PBEsol on HSE06 bands + spin-orbit coupling gives ordered Cd₀.₅Zn₀.₅Se (No. 160) (remark: doubtful) an in-plane (ab) hole mobility at 300 K of 83.41 cm² V⁻¹ s⁻¹, a 300 K hole mobility along the crystallographic c axis of 30.07 cm² V⁻¹ s⁻¹, an average hole mobility in the strained plane at 300 K of 83.41 cm² V⁻¹ s⁻¹ and a hole mobility μ⊥ at 300 K (perpendicular to the strain plane) of 30.07 cm² V⁻¹ s⁻¹.